Simulation summary

At the r2SCAN level, Na6GaP3 (P-1) shows a second-order elastic constant C$_{24}$ of 0.5 GPa, a second-order elastic constant C$_{25}$ of -3.5 GPa, a second-order elastic constant C$_{26}$ of -0.8 GPa, a second-order elastic constant C$_{34}$ of 0.0 GPa, a second-order elastic constant C$_{35}$ of 0.0 GPa and a second-order elastic constant C$_{36}$ of -0.1 GPa.

At the r2SCAN level, La2ZnTi2O8 (P-4m2) shows a second-order elastic constant C$_{11}$ of 271 GPa, a second-order elastic constant C$_{12}$ of 96.7 GPa, a second-order elastic constant C$_{13}$ of 125 GPa, a second-order elastic constant C$_{33}$ of 159 GPa, a second-order elastic constant C$_{44}$ of 57.4 GPa and a second-order elastic constant C$_{66}$ of 82.4 GPa.